compound & space group & theory & lowest ω$_{opt}$(Γ) (< 0 if imaginary) [1/cm] & mean phonon thermal conductivity κ$_{ph}$ at a temperature of 300 K [W/m-K] & lattice thermal conductivity κ$_⊥$ (normal to c) at room temperature [W/m-K] & phonon thermal conductivity along the c-axis at room temperature [W/m-K] & κ$_l$,avg (300 K, no isotope scattering) [W/m-K] \\
\hline
ordered GaP$_{0.125}$As$_{0.875}$ & R3m & PBEsol & 31.54 & 27.52 & 29.46 & 23.64 & 27.98 \\